Computed values

Calculations on Cs2Ba2V3F12 (P-3m1) with r2SCAN+U yield a volume of the conventional unit cell of 300.4 Å³ and a number of formula units Z of 1.
Calculations on V₃CuN (Pm3̄m) with r2SCAN yield a volume of the conventional unit cell (Z = 1) of 58.11 Å³.